- B4O5S (space group C2, no. 5): PBE calculated density 0.96 g/cc, energy above the convex hull of competing phases 10 meV atom⁻¹, crystal binding energy relative to isolated atoms 6.40 eV per atom
- CsCu2AuTe2 (space group C2/m): r2SCAN+rVV10 shear modulus 16 GPa, elastic modulus (E) 42 GPa
- Ca3CoGaO6 (space group R-3c): r2SCAN calculated density 4.67 g/cc, crystal binding energy relative to isolated atoms 5.37 eV per atom
- half-Heusler titanium cobalt antimonide (space group F-43m, no. 216): r2SCAN calculated bandgap 1.18 eV
- Ni2Fe4K3As6 (space group C2/m, no. 12): r2SCAN net spin moment 0.00 Bohr magnetons per atom
- antiperovskite La3InN (space group Pm-3m): PBEsol DOS within ~0.2 eV of E_F 0.523 states/eV per atom, unscreened plasma energy averaged over polarisation directions 3.574 eV, direction-averaged ρλ 19.31 10⁻¹⁶ Ω m²
- 2H-SnS2 (space group P-3m1): PBE+D3(BJ) volume 22.5 Å³/atom
- strontium orthosilicate (Sr2SiO4) (space group C2/m, no. 12): PBE calculated density 4.38 g/cc, energy above the convex hull of competing phases 33 meV atom⁻¹, crystal binding energy relative to isolated atoms 5.88 eV per atom [observed: Sr2SiO4 (phase not stated): density 4.5 g/cm³]
- ZnLuSi (space group P-6m2, no. 187): r2SCAN shear modulus 71 GPa, elastic modulus (E) 171 GPa
- SnSiO4 (space group I41/amd), no spin: r2SCAN volume 10.6 Å³/atom
- Ta2GdGe2 (space group I4/mmm, no. 139): r2SCAN calculated density 11.27 g/cc, crystal binding energy relative to isolated atoms 6.12 eV per atom, N(E_F) 0.24 per eV per atom
- Co2MgB2 (space group Cmmm, no. 65): r2SCAN volume 9.7 Å³/atom